| compound | symmetry | theory | result |
|---|---|---|---|
| LaInGa | P3m1 | r²SCAN | average La Bader charge 1.45 e; average In Bader charge -0.68 e; average Ga Bader charge -0.77 e |
| NaLiNpS3 | P21/m | r²SCAN | average Na Bader charge 0.86 e; average Li Bader charge 0.91 e; average Np Bader charge 2.04 e; average S Bader charge -1.27 e |
| Ba₂ScAg₃Bi₄ | P4̄m2 | r²SCAN+rVV10 | average Ba Bader charge 1.29 e; average Sc Bader charge 1.41 e; average Ag Bader charge -0.34 e; average Bi Bader charge -0.74 e |
| CaNb(BO₃)₂ | R3̄ | r²SCAN | average Ca Bader charge 1.66 e; average Nb Bader charge 2.59 e; average B Bader charge 2.42 e; average O Bader charge -1.51 e |
| Ba₃Sr₂Pt₂ | C2/m | r²SCAN | average Ba Bader charge 0.84 e; average Sr Bader charge 0.89 e; average Pt Bader charge -2.15 e |
| Y6Ru2Al | Immm | r²SCAN | average Y Bader charge 1.18 e; average Ru Bader charge -2.53 e; average Al Bader charge -2.06 e |
| C12H4N2S2 | P-1 | r²SCAN+rVV10 | average C Bader charge 0.10 e; average H Bader charge 0.12 e; average N Bader charge -1.25 e; average S Bader charge 0.41 e |
| Ca₃CePu₂N₆ | C2/m | r²SCAN | average Ca Bader charge 1.46 e; average Ce Bader charge 1.96 e; average Pu Bader charge 2.00 e; average N Bader charge -1.72 e |